We ran r2SCAN+rVV10 with HSE06 band edges on R32 Ga7Te10(01-12) deposited on P4/mmm K2PdCl4(201) and found that its VBO (Ga7Te10 relative to K2PdCl4) is 1.79 eV and its CBO (Ga7Te10 relative to K2PdCl4) is 0.23 eV.

When Fm-3m PbS(100) deposited on P6_3/mmc MoTe2(0001) is calculated with r2SCAN+rVV10 with HSE06 band edges, the VBO (PbS relative to MoTe2) is 0.55 eV.

When Pnma LaRhO3(001) on F-43m GaAs(110) is calculated with r2SCAN+rVV10 with HSE06 band edges, the VBO (LaRhO3 relative to GaAs) is -0.892 eV and the CBO (LaRhO3 relative to GaAs) is -0.0518 eV.

When Fdd2 Sr3As4(110) deposited on F-43m ZnTe(100) is calculated with r2SCAN+rVV10 with HSE06 band edges, the VBO (Sr3As4 relative to ZnTe) is -0.48 eV and the CBO (Sr3As4 relative to ZnTe) is -1.38 eV.

We ran r2SCAN+rVV10 with HSE06 band edges on Fm-3m SrSe(100) on P-3m1 La2O2Se(01-11) and found that its VBO (SrSe relative to La2O2Se) is -0.0429 eV and its CBO (SrSe relative to La2O2Se) is -0.364 eV.

When Fm-3m BaF2(111) deposited on P-3m1 Ge2Sb2Te5(0001) is calculated with r2SCAN+rVV10 with HSE06 band edges, the VBO (BaF2 relative to Ge2Sb2Te5) is -4.72 eV and the CBO (BaF2 relative to Ge2Sb2Te5) is 3.78 eV.

When I-42d MgSiAs2(110) deposited on I-42d AgAlS2(110), coincidence cell 2 is calculated with HSE06 (remark: this method missed its lab check), the VBO (MgSiAs2 relative to AgAlS2) is 1.32 eV and the CBO (MgSiAs2 relative to AgAlS2) is -0.12 eV.

When Fm-3m RaF2(111) deposited on Fd-3m Si(110), coincidence cell 3 is calculated with r2SCAN+rVV10 with HSE06 band edges, the VBO (RaF2 relative to Si) is -3.78 eV and the CBO (RaF2 relative to Si) is 2.90 eV.

When P6_3mc MgTe(11-20) deposited on P4_2/nmc ZrO2(001) is calculated with r2SCAN+rVV10 with HSE06 band edges, the VBO (MgTe relative to ZrO2) is 3.01 eV and the CBO (MgTe relative to ZrO2) is 0.427 eV.

We ran r2SCAN+rVV10 with HSE06 band edges on I41/amd HfSiO4(110) on Pnma Mg2SiO4(100) and found that its VBO (HfSiO4 relative to Mg2SiO4) is -2.87 eV and its CBO (HfSiO4 relative to Mg2SiO4) is -2.37 eV.

We ran r2SCAN+rVV10 with HSE06 band edges on F-43m YNiSb(110) deposited on Fd-3m Si(110) and found that its VBO (YNiSb relative to Si) is 0.317 eV and its CBO (YNiSb relative to Si) is -0.398 eV.

When Pca21 ZrO2(100) on Pnma GeS(001) is calculated with r2SCAN+rVV10 with HSE06 band edges, the VBO (ZrO2 relative to GeS) is -2.94 eV and the CBO (ZrO2 relative to GeS) is 0.868 eV.

We ran r2SCAN+rVV10 with HSE06 band edges on R3m InGaZnO4(11-20) deposited on P4_2/mnm MgF2(101), coincidence cell 2 and found that its VBO (InGaZnO4 relative to MgF2) is 3.06 eV and its CBO (InGaZnO4 relative to MgF2) is -3.58 eV.

We ran r2SCAN+rVV10 with HSE06 band edges on Fm-3m CaF2(111) on R-3c CaCO3(0001) and found that its VBO (CaF2 relative to CaCO3) is -2.39 eV and its CBO (CaF2 relative to CaCO3) is -0.03 eV.

When I4/mcm Ba3SiO5(110) deposited on P6_3mc ZnO(11-20) is calculated with r2SCAN+rVV10 with HSE06 band edges, the VBO (Ba3SiO5 relative to ZnO) is 0.41 eV and the CBO (Ba3SiO5 relative to ZnO) is 2.83 eV.

We ran r2SCAN+rVV10 with HSE06 band edges on Pmmn CrSBr(001) deposited on C2/c BiVO4(110) and found that its VBO (CrSBr relative to BiVO4) is -0.161 eV and its CBO (CrSBr relative to BiVO4) is -1.57 eV.

We ran r2SCAN+rVV10 with HSE06 band edges on P-3m1 CaCd2As2(0001) deposited on P6_3/m AcCl3(10-10) and found that its VBO (CaCd2As2 relative to AcCl3) is 3.78 eV and its CBO (CaCd2As2 relative to AcCl3) is -1.59 eV.

We ran r2SCAN+rVV10 with HSE06 band edges on Fm-3m NaCl(110) deposited on I4/m Ga2Te5(101), coincidence cell 2 and found that its VBO (NaCl relative to Ga2Te5) is -3.56 eV and its CBO (NaCl relative to Ga2Te5) is 1.63 eV.

We ran r2SCAN+rVV10 with HSE06 band edges on P6_3/mmc BaNiO3(10-10) deposited on P-3m1 SrMg2Sb2(0001) and found that its VBO (BaNiO3 relative to SrMg2Sb2) is -2.63 eV and its CBO (BaNiO3 relative to SrMg2Sb2) is -0.724 eV.

We ran r2SCAN+rVV10 with HSE06 band edges on I4/mmm Sr4P2O(101) deposited on P-3m1 CaMg2Sb2(10-11) and found that its VBO (Sr4P2O relative to CaMg2Sb2) is -1.12 eV and its CBO (Sr4P2O relative to CaMg2Sb2) is -0.394 eV.

We ran r2SCAN+rVV10 with HSE06 band edges on I4/mmm SnF4(001) deposited on Pn-3m SiC2N4(100) and found that its VBO (SnF4 relative to SiC2N4) is -3.51 eV and its CBO (SnF4 relative to SiC2N4) is -3.53 eV.

When R-3m RbSmSe2(10-14) deposited on P3_121 Te(10-10) is calculated with r2SCAN+rVV10 with HSE06 band edges (remark: 4f levels left out), the VBO (RbSmSe2 relative to Te) is -0.86 eV and the CBO (RbSmSe2 relative to Te) is 1.24 eV.

When P-3m1 HfS2(0001) deposited on Cmc2_1 Si2N2O(110) is calculated with r2SCAN+rVV10 with HSE06 band edges, the VBO (HfS2 relative to Si2N2O) is 0.0932 eV and the CBO (HfS2 relative to Si2N2O) is -4.71 eV.

When Pnma LaScO3(001) on Ia-3d Y3Al5O12(110) is calculated with r2SCAN+rVV10 with HSE06 band edges, the VBO (LaScO3 relative to Y3Al5O12) is 0.43 eV and the CBO (LaScO3 relative to Y3Al5O12) is 0.02 eV.